formula; symmetry; case; theory; remark; result; expt.
BaCaAu4Si4; Cmmm; -; DFT (r2SCAN); -; softest optical mode frequency at q = 0 (negative if unstable) 17.74 cm⁻¹; -
Ga2AlP2As; P-3m1, #164; constrained to the In2AlP2As lattice; DFT (r2SCAN); -; bulk resistivity × MFP, c direction 12.37 10⁻¹⁶ Ω m²; -
ordered Sn0.5Ge0.5P; Ima2, #46; -; DFT (r2SCAN); -; "abs. cross section per particle volume (small sphere in water, 400–700 nm) 8.5 μm²/μm³; abs. cross section per particle volume (small sphere in water, 700–1350 nm) 4.1 μm²/μm³"; -
MgPd2PtO6; Cmmm; Mg vacancy; r2SCAN with HSE06 band edges; -; "(0/−) CTL above the VBM 0.01 eV; (0/−) CTL below the CBM 0.48 eV; (−/2−) CTL above the VBM 0.04 eV; (−/2−) CTL below the CBM 0.44 eV"; -
Ag2In2Te3S; C2; S vacancy; DD-RSH-CAM; further charges may be stable; "(2+/0) CTL above the VBM 0.18 eV; (2+/0) CTL below the CBM 1.14 eV; (0/−) CTL above the VBM 1.14 eV; (0/−) CTL below the CBM 0.18 eV"; -
Ta2ZrSi2C5; P3m1, #156; -; PET-MAD-S 1.6 (machine-learned potential); -; "Voigt–Reuss–Hill shear modulus 66.10 GPa; isotropic Young's modulus in the Voigt–Reuss–Hill (VRH) scheme 178.2 GPa; elastic stiffness coefficient c11 342.5 GPa; elastic stiffness coefficient c12 107.5 GPa; elastic stiffness coefficient c13 118.0 GPa; elastic stiffness coefficient c33 388.7 GPa"; -
KZr2F8; C2/m, #12; -; DFT (r2SCAN); -; K0 88 GPa; -
Ba2GaSi; Amm2; -; DFT (r2SCAN); -; "EFG Vzz (Ga) 3.67 ×10²¹ V/m²; asymmetry parameter η of the Ga EFG tensor 0.60; Ga NQCC (absolute value) 15.2 MHz; highest ν_NQR(Ga) 8.02 MHz; EFG Vzz (Si) -1.77 ×10²¹ V/m²; asymmetry parameter η of the Si EFG tensor 0.92"; -
CrO; P42/mmc, #131; (001) biaxial strain, ε = -2.4%; TASK; -; calculated band-gap energy 1.90 eV; -
Cs2CaH2F2; I4/mmm, #139; -; DFT (r2SCAN); -; "Cs 5p electron count per atom (filled states) 6.0; centroid of the occupied Cs 5p PDOS (E_VBM = 0) -7.90 eV; H 1s electron count per atom (filled states) 1.6; centroid of the occupied H 1s PDOS (E_VBM = 0) -0.58 eV; F 2p electron count per atom (filled states) 5.8; centroid of the occupied F 2p PDOS (E_VBM = 0) -4.18 eV"; -
NH4BPO4F; P213, #198; hole transport; HSE06 with spin–orbit coupling; The holes are so heavy that they may hop rather than move in bands, which the calculation assumes; "thermoelectric power at 300 K and a carrier density of 1e+18 cm⁻³ 816 uV/K; thermoelectric power at 300 K and a carrier density of 1e+19 cm⁻³ 617 uV/K; thermoelectric power at 300 K and a carrier density of 1e+20 cm⁻³ 418 uV/K; thermoelectric power at 300 K and a carrier density of 1e+21 cm⁻³ 215 uV/K"; -
Pd3Se; Cmcm; -; DFT (r2SCAN); -; "stiffness coefficient c44 32.2 GPa; stiffness coefficient c55 20.4 GPa; stiffness coefficient c66 66.2 GPa"; -
ZnTl2SiP4; I-42m, #121; -; DFT (r2SCAN); -; softest optical mode frequency at q = 0 (negative if unstable) 56.80 cm⁻¹; -
BNH3F3; Pbca; -; r2SCAN+rVV10; -; "energy above the ground-state hull 0.0 meV per atom; cohesive energy per atom 4.48 eV atom⁻¹; D_calc 2.03 g/cm3"; density = 1.85 g/cm³
Gd5As2O10Br; C2/m, #12; -; DFT (r2SCAN); -; "EFG Vzz (As) -25.2 ×10²¹ V/m²; asymmetry parameter η of the As EFG tensor 0.20; As NQCC (absolute value) 189 MHz; highest ν_NQR(As) 95.3 MHz; EFG Vzz (Br) 9.55 ×10²¹ V/m²; asymmetry parameter η of the Br EFG tensor 0.41"; -
YAu11Ga; C2/m, #12; -; DFT (r2SCAN); -; "ωp 4.93 eV; root-mean-square Fermi velocity 7.40 ×10⁵ m/s; ρλ 15.9 ×10⁻¹⁶ Ω m²; plasma frequency along the direction where it is lowest 4.22 eV; max. plasma freq. 5.58 eV; product of resistivity and electron mean free path along the most favourable axis 13.3 ×10⁻¹⁶ Ω m²"; -
C16H28N2O4; P-1, #2; -; r2SCAN+rVV10; -; "stiffness coefficient c44 7.8 GPa; stiffness coefficient c55 6.1 GPa; stiffness coefficient c66 8.5 GPa; stiffness coefficient c14 -2.2 GPa; stiffness coefficient c15 -1.5 GPa; stiffness coefficient c16 -0.9 GPa"; -
Ti3NbAl2C2; P3m1; -; DFT (r2SCAN); -; "titanium 3d density of states at the Fermi energy per eV per titanium atom 0.54; niobium 4d density of states at the Fermi energy per eV per niobium atom 0.54; aluminum 3p density of states at the Fermi energy per eV per aluminum atom 0.12; carbon 2p density of states at the Fermi energy per eV per carbon atom 0.027"; -
CaIn4SnS8; R3m, #160; -; r2SCAN+rVV10; -; "ε″ (interband, 3 eV) 4.0; ε″ (interband, 5 eV) 8.3"; -
LuIrSi3; I4mm, #107; -; hybrid DFT (HSE06); -; softest optical mode frequency at q = 0 (negative if unstable) 86.15 cm⁻¹; -
Mo4Co3Si5; Amm2, #38; -; DFT (r2SCAN); -; "D_calc 7.97 g/cm3; decomposition energy ΔEd (compound minus competing phases) 53 meV per atom; cohesive energy per atom 5.39 eV atom⁻¹; N(EF) 0.59 per eV per atom"; -
Sb3O2F5; P2/c, #13; -; r2SCAN+rVV10; -; "percentage lattice strain Δa/a at 1% volume dilatation 0.23; per cent change in b-axis length for a unit-cell volume change of 1 per cent 0.43; percent change in lattice parameter c per 1% change in volume 0.39"; -
ScNi2Ge2Si; I4/mmm, #139; -; DFT (r2SCAN); -; "mean Bader charge on scandium atoms 1.64 e; mean Bader charge on nickel atoms -0.72 e; mean Bader charge on germanium atoms -0.06 e; mean Bader charge on silicon atoms -0.08 e"; -
La3Mg7Zn4; C2/m, #12; -; DFT (r2SCAN); -; "nearest-neighbour Mg–Zn distance 2.64 Å; nearest-neighbour La–Zn distance 3.24 Å"; -